Simulation summary

With rMGGAC, we obtain for AuBa2InO4 in #123 a median photon energy of the optical transitions of 7.311 eV.

With SCAN, we obtain for GeO4Ti in #65 ((1+1) SL) a median photon energy of the optical transitions of 7.162 eV.

Calculations on SnGaSiN3 in Cc with HSE06+BSE yield a median photon energy of the optical transitions of 5.293 eV.